r²SCAN+rVV10 and r²SCAN gives AlPSe3S in P1 a maximum TSM electromechanical coupling k² of 1.0 %, a maximum effective transverse piezoelectric coefficient e_31,f of 0.21 C/m2 and a largest piezoelectric energy harvesting (PEH) figure of merit of 0.6 GPa. DFT (r2SCAN) gives Hf2Mn in P-3m1, trigonal an absolute local spin moment on Hf including SOC of 0.20 μB and an absolute local spin moment on Mn including SOC of 3.50 μB. DFT (r2SCAN) gives amorphous Mo62B38 (at.%) (remark: a learned potential made the glass) a constant-volume specific heat (harmonic approximation, 500 K) of 0.359 J/(g K) and a constant-volume specific heat (harmonic approximation, 600 K) of 0.368 J/(g K). r²SCAN and r²SCAN+rVV10 gives Bi3AlS6 in Cmc21, orthorhombic (remark: signs depend on the cell's orientation) an optical-phonon contribution to the Pockels tensor element r42 of -8.43 pm/V, an optical-phonon contribution to the Pockels tensor element r23 of -5.22 pm/V, an optical-phonon contribution to the Pockels tensor element r33 of 4.39 pm/V, an optical-phonon contribution to the Pockels tensor element r51 of -4.33 pm/V and an optical-phonon contribution to the Pockels tensor element r13 of -3.59 pm/V. DFT (r2SCAN) predicts that Li4Ba3As4 in Immm, orthorhombic has a shear modulus of 27.1 GPa, a Young's modulus of 66.0 GPa, a negative ratio of transverse to axial strain of 0.22, a density ρ of 4.58 g/cm³, a bulk modulus under hydrostatic loading of 38.5 GPa and a Ranganathan–Ostoja-Starzewski anisotropy index of 0.47. r²SCAN+rVV10 gives Y3MgIn3Te8 in R-3m, rhombohedral a mean interband ε″ (800–2500 nm) of 4.1. DFT (PBEsol) predicts that Ti2SiC in P4/mmm, tetragonal has a frequency of the lowest Γ-point optical mode (negative values denote imaginary frequencies) of 61.76 cm^-1. DFT (r2SCAN) gives Cu5Si2Se7 in C2, monoclinic a Si-site V_zz of 2.26 ×10²¹ V/m² and a η_Q(Si) of 0.12. DD-RSH-CAM with spin-orbit coupling predicts that NaBiO2 in C2/c, monoclinic has a calculated energy by which the lowest direct gap exceeds the band gap with the DD-RSH-CAM functional of 0.00 eV. r²SCAN+rVV10 predicts that K3YU2Se6 in C2/m, monoclinic has an E above hull of 4 meV atom⁻¹, an E_coh of 4.71 eV per atom, a density ρ of 5.36 g/cm³ and a ΔH_f (incl. SOC) of -1.750 eV per atom. hybrid DFT (HSE06) gives NiCo5O12 in P-1, triclinic a high-frequency relative permittivity of 8.36, an optical index n of 2.89, a birefringence Δn of 1.485, a sub-gap reflectivity R of 0.236 and an electronic polarizability of 30.0 Å³ per formula unit. DFT (r2SCAN) gives BaRh(BO3)2 in R-3 a distance between the nearest boron and oxygen atoms of 1.37 angstrom, a distance between the nearest rhodium and oxygen atoms of 1.99 angstrom and a distance between the nearest barium and oxygen atoms of 2.70 angstrom. r²SCAN+rVV10 gives (C12H14N2)Br2 in P-1, triclinic a valence-band separation E_v1 − E_v2 of 0.01 eV. DFT (PBEsol) predicts that BiHfZr2N4 in P2/m has an atomic volume of 12.9 A^3/atom. r²SCAN+rVV10 gives Nb2PdSe6 in C2/m, monoclinic a distance between the nearest palladium and selenium atoms of 2.45 angstrom and a distance between the nearest niobium and selenium atoms of 2.60 angstrom. r²SCAN+U+rVV10 shifted to the HSE06 gap predicts that Na4MnCl6F in I-4m2, tetragonal has a n_⊥c (λ = 589 nm) of 1.72 and a refractive index at 589 nm for light polarized along c of 2.06. hybrid DFT (HSE06) predicts that Na2Al2As3 in P21/c (+2.4% biaxial strain in the (010) plane) has a d_max from Al to its first coordination shell of 2.580 angstrom and a strain perpendicular to the (010) plane of -0.980 %. r²SCAN+rVV10 gives Mg8Zn3SnTe12 in P1, triclinic an atomic volume of 32.6 A^3/atom. r²SCAN with HSE06 band edges gives antisite Li on the Sr sublattice (Li_Sr) in LiSr2(CN2)Br3 in Fd-3m, cubic (growth conditions giving the lowest defect formation energy) (remark: further charges may be stable) a formation energy in the 0 charge state with the Fermi level at the valence band maximum of 2.71 eV and a formation energy in the -1 charge state with the Fermi level at the valence band maximum of 3.82 eV. DFT (r2SCAN) gives K4CePa3O12 in Im-3m a bare conduction-electron plasma energy E_p of 2.04 eV, an energy of the lowest-lying plasmon of 0.98 eV, a width of the transparent region above the plasmon frequency of 2.05 eV, a total solar absorptance of an opaque surface of 83 %, a luminous transmittance T_lum for a 10 nm thin film of 96 % and a mean interband ε″ (800–2500 nm) of 0.15. DFT (r2SCAN) gives Ca2Rh2Al in Immm, orthorhombic an elastic modulus c44 of 21.0 GPa, an elastic modulus c55 of 35.9 GPa and an elastic modulus c66 of 47.3 GPa. DFT (r2SCAN) gives Pb3GeSi6 in R3m, rhombohedral (remark: without LO-TO splitting) a highest optical phonon frequency at Γ of 454 cm^-1. DFT (r2SCAN) gives HfPt6Cu5 in Cmmm, orthorhombic an abs. cross section per particle volume (small sphere in water, 400–700 nm) of 14 μm²/μm³ and an abs. cross section per particle volume (small sphere in water, 700–1350 nm) of 4.9 μm²/μm³. DFT (r2SCAN) gives Cd/diamond(110) a γ_int of 4.66 J/m^2. MACE-MPA-0 (machine-learned potential) predicts that Co3CuAl2 in P4mm, tetragonal has a frequency of the lowest Γ-point optical mode (negative values denote imaginary frequencies) of 120.0 cm^-1. r²SCAN with spin–orbit coupling gives hole carriers in CaAg2MgF6 in P21/c, monoclinic (remark: The holes are so heavy that they may hop rather than move in bands, which the calculation assumes) a 900 K Seebeck coefficient when doped to 1e+18 carriers per cubic centimeter of 929 μV K⁻¹, a 900 K Seebeck coefficient when doped to 1e+19 carriers per cubic centimeter of 731 μV K⁻¹, a 900 K Seebeck coefficient when doped to 1e+20 carriers per cubic centimeter of 533 μV K⁻¹ and a 900 K Seebeck coefficient when doped to 1e+21 carriers per cubic centimeter of 335 μV K⁻¹. r²SCAN+rVV10 predicts that Ag3Br2Cl2 in P-1 has an average net Bader charge per Ag atom of 0.64 e, an average net Bader charge per Br atom of -0.41 e and an average net Bader charge per Cl atom of -0.55 e. r²SCAN+rVV10 predicts that ZnSnSbP(010) surface in Cc, monoclinic (Zn termination above P, from the bulk band edges) has an E_vac − E_VBM of 4.89 eV. r²SCAN with HSE06 band edges gives a Hf vacancy (V_Hf) in Hf2ON2 in P1, triclinic (Wyck. 1a, frac. coords. 0.3 0.04 0.75) (remark: further charges may be stable) a ZPL (e⁻ capture at q = +2) of 1.75 eV, a lattice relaxation energy for electron capture by the +2 charge state of 0.99 eV, a mean phonon energy ħω for electron capture at q = +2 of 78 meV, a lower-bound estimate of the Huang–Rhys parameter S for electron trapping in charge state +2 of 12.6, a classical NMP barrier (e⁻ capture, initial charge state +2) of 0.14 eV and a free-to-bound emission peak (radiative electron capture, initial q = +2) of 0.76 eV. DFT (PBEsol) predicts that Co4PtCu in P-6, hexagonal has a formation energy from the elements of 0.03 eV per atom. HISS predicts that B3AlP2Sb2 in P3m1, trigonal has a single-crystal elastic constant C13 of 36.38 GPa, a single-crystal elastic constant C33 of 309.7 GPa, a single-crystal elastic constant C44 of 73.87 GPa, a Poisson's ratio ν_H in the Hill approximation of 0.190, an empirical-model Hv of 13.94 GPa and an aggregate compressional wave velocity V_P of 7.300 km s⁻¹. r²SCAN+rVV10 gives P63/mmc Ti3Al(0001) on Cmc21 BaMgF4(010) a minimum atom–atom distance between film and substrate of 2.07 angstrom and a dipole-induced potential shift at the interface of 1.74 eV.